r²SCAN gives CaFe₂B₆ [Immm] a bulk modulus of 203 GPa.
Boltzmann equation in r2SCAN+rVV10 gives chalcopyrite BeSnAs2 [I-42d] a share of the lattice thermal conductivity that is tunnelling between modes at 300 K by the Boltzmann equation in r2SCAN of 0.43 %, a ratio of the best direction's lattice thermal conductivity to the worst's at 300 K by the Boltzmann equation in r2SCAN of 1.16, a lattice thermal conductivity in its worst direction at 300 K by the Boltzmann equation in r2SCAN of 22.74 W/(m K), a mean width of the phonons, as a share of their frequency, in r2SCAN with dispersion forces at 300 K of 0.3 % and a mean lattice thermal conductivity at 300 K by the Boltzmann equation in r2SCAN of 25.12 W/(m K).
r2SCAN+rVV10 gives BaSe (100) deposited on Mg₂Sn (110), lattice match 2 a work of separation of 0.485 J/m², a shortest distance across of 2.75 Å and an interface dipole of -1.26 eV.
HSE predicts that Cs₂TaF₂Br₄ [C2/m] has a density of states within about 0.4 eV of the Fermi level of 0.293 states/eV per atom.
r²SCAN gives ordered ZnGa₀.₂₅Al₁.₇₅ [P-3m1] a width of hyperbolic range of 0.00 eV and a mean interband ε2 from 800 to 2500 nm of 67.
optB88-vdW predicts that CoZn [P4/mmm] (remark: doubtful) has a magnetic moment of 0.5 μB/atom.
r2SCAN + SOC predicts that AlTi₄Te₈ [F-43m] has an orbital moments (spins along [1 −1 −1], Ti) of -0.002 μB and an orbital moments (spins along [110], Ti) of -0.016 μB.
r2SCAN+U+rVV10 predicts that MnMo2F12 [P-1] has a field gradient Vzz (Mn) of -1.25 ×10²¹ V/m², a field gradient's asymmetry (Mn) of 0.25, a quadrupole coupling size (Mn) of 9.94 MHz, a highest NQR line (Mn) of 2.94 MHz, a field gradient Vzz (Mo) of 13.1 ×10²¹ V/m² and a field gradient's asymmetry (Mo) of 0.36.